Simulation summary

In₂ZnSr₅ (Pbam, #55)
functional: r2SCAN
energy above hull: 48 meV/atom
cohesive energy: 2.24 eV/atom
states at Fermi level: 0.23 per eV per atom
unenhanced Sommerfeld coefficient: 4.40 mJ/(mol K²)
density: 4.19 g/cm³

Y3Pd2 (R-3)
functional: a learned potential, harmonic, on a structure that the potential relaxed and DFT didn't
ratio of the lowest phonon gap's upper edge to its lower (1 if there is no gap) by a learned potential: 1
zero-point energy by a learned potential: 20.1 meV per atom
vibrational entropy at 298 K by a learned potential: 217.0 J/(mol K)